DFT results

According to r²SCAN+rVV10, Y<sub>8</sub>GeTe<sub>3</sub>S<sub>3</sub> (space group #166) has a shear modulus of 43.0 GPa, a Young's modulus of 107 GPa, a Poisson ratio of 0.25, a density of 5.35 g/cm³, a hydrostatic bulk modulus of 71.2 GPa and a universal anisotropy index of 0.76. According to r2SCAN, CaPtAl<sub>6</sub> (space group #123) has a states at the Fermi level per eV per atom of its element (Ca 3d) of 0.27, a states at the Fermi level per eV per atom of its element (Pt 5d) of 0.094 and a states at the Fermi level per eV per atom of its element (Al 3p) of 0.30. At the rigid-ion Morse (force field) level, BaSrTi<sub>2</sub>O<sub>6</sub> (space group #123) (ε<sub>biax</sub> = +1.6% in the (001) plane, all other strains zero) shows an energy relative to the unstrained cell of 6.971 meV/atom and a mean in-plane stress, positive in tension of 5.355 GPa. According to r2SCAN, Sc<sub>2</sub>NiPt (space group #123) has a volume of 16.7 Å³/atom. At the r²SCAN+rVV10 level, BaAg<sub>5</sub>(0001) on a CoCr<sub>2</sub>O<sub>4</sub>(111) substrate shows a shortest distance across of 2.43 Å and an interface dipole of -1.80 eV. At the optPBE-vdW level, CsKNb<sub>2</sub>O<sub>6</sub> (space group #160) (remark: doubtful) shows a hole mass (harmonic mean over directions) of 2.001 m_e. According to r2SCAN, SrHfF<sub>6</sub> (space group #225) has an energy above hull of 51 meV/atom, a cohesive energy of 5.81 eV/atom, a density of 3.66 g/cm³ and a formation energy with spin-orbit coupling of -4.130 eV/atom. According to r²SCAN+rVV10, C12H13N5O2S (space group P-1) has a distance to the next valence band of 0.00 eV. According to r²SCAN + spin-orbit coupling, SrCa<sub>2</sub>PN (space group #123) (remark: The undoped crystal's own electrons and holes change the coefficient by 10 μV/K or more up to 10¹⁸ per cm³ at 900 K, and the second set's often at heavier doping and lower temperature too. Those values hang on the gap, and on giving electrons and holes the same relaxation time. r2SCAN usually makes a gap too narrow. HSE06 gives these bands a gap of 1.17 eV) has a undoped conductivity over relaxation time (600 K) of 0.0028 ×10¹⁸ per Ω m s and a undoped conductivity over relaxation time (900 K) of 0.055 ×10¹⁸ per Ω m s. At the r2SCAN level, CaMg<sub>2</sub>Cu<sub>4</sub> (space group #139) shows a field gradient Vzz (Ca) of -0.43 ×10²¹ V/m², a field gradient's asymmetry (Ca) of 0.00, a quadrupole coupling size (Ca) of 0.428 MHz, a highest NQR line (Ca) of 0.092 MHz, a field gradient Vzz (Mg) of -0.07 ×10²¹ V/m² and a field gradient's asymmetry (Mg) of 0.00. At the r2SCAN level, PdPtSb<sub>4</sub> (space group #14) shows a plasma frequency of 2.14 eV, a rms Fermi velocity of 4.42 ×10⁵ m/s, a resistivity times mean free path of 50.4 ×10⁻¹⁶ Ω m², a lowest plasma frequency of 2.05 eV, a highest plasma frequency of 2.19 eV and a resistivity times mean free path along best axis of 48.5 ×10⁻¹⁶ Ω m². According to r2SCAN, Pd2As2O7 (space group C2/m) has an electrons per atom (filled shells, Pd 4d) of 8.5, a band centre from the valence band top (filled shells, Pd 4d) of -1.52 eV, an electrons per atom (filled shells, As 4s) of 0.5, a band centre from the valence band top (filled shells, As 4s) of -10.25 eV, an electrons per atom (filled shells, As 4p) of 1.2 and a band centre from the valence band top (filled shells, As 4p) of -6.38 eV. According to r2SCAN, InBiTe<sub>2</sub> (space group #160) has an electron effective mass of 0.23 m_e. According to r2SCAN, Nb<sub>2</sub>HgZn<sub>2</sub>Al<sub>2</sub>Si<sub>2</sub> (space group #63) has a density of 7.13 g/cm³, an energy above competing phases of 91 meV/atom, a cohesive energy of 3.91 eV/atom and a states at Fermi level of 0.27 per eV per atom. At the PBEsol level, PtGeSi (space group #216) (remark: doubtful: the cell is unstable against strain in DFT) shows an elastic constant C11 of 110.6 GPa, an elastic constant C12 of 135.4 GPa and an elastic constant C44 of -54.21 GPa. According to r2SCAN, LaHf<sub>5</sub> (space group #189) has a resistivity times mean free path along worst axis of 24.0 ×10⁻¹⁶ Ω m². According to r2SCAN, La12MgCo6 (space group Im-3) has an electrons outside the atoms per formula unit of 0.62. At the r²SCAN+rVV10 level, monolayer PtS2 on Cu(111) shows a unrelaxed work of separation of 1.30 J/m², a spacing of 2.13 Å, a work function of the contact of 4.80 eV and a change of vacuum level on adding the sheet of 0.346 eV. According to r²SCAN+U, NiMnIn<sub>2</sub>O<sub>6</sub> (space group #14) (300 K) has a frequency below which heat is carried in 100 nm grains (50%) of 72 cm-1 and a frequency below which heat is carried in 100 nm grains (90%) of 307 cm-1. At the r2SCAN level, In3Ga2P2Sb3 (space group R3m) (+0.5% uniaxial strain along [0001]) shows a volume of 29.0 Å³/atom. According to r2SCAN, Ag<sub>2</sub>HfF<sub>6</sub> (space group #189) (remark: signs depend on the cell's orientation) has a Pockels coefficient (r11) of 1.68 pm/V. According to HSE06, the Na<sub>2</sub>LiGaAs<sub>2</sub> (010) surface (space group #64) (Na-terminated, with As beneath, from the bulk band edges) has a surface electron affinity of 1.46 eV. According to r2SCAN, Ba<sub>7</sub>Ag<sub>2</sub>Au<sub>2</sub> (space group #44) has a states at Fermi level with spin-orbit coupling of 0.85 per eV per atom. According to r2SCAN, Ga<sub>3</sub>AlP<sub>4</sub> (space group #215) (remark: signs depend on the cell's orientation) has a piezoelectric strain coefficient (d14) of -1.5 pC/N.